According to r2SCAN, Pd7AuAs2 (I4/mmm) has a r2SCAN-calculated adhesion work W_adh at the interface with MgO(001) of 0.93 J/m².
According to r2SCAN, Ti3Ge2 (P4/mbm) has a r2SCAN-calculated adhesion work W_adh at the interface with MgO(001) of 1.06 J/m².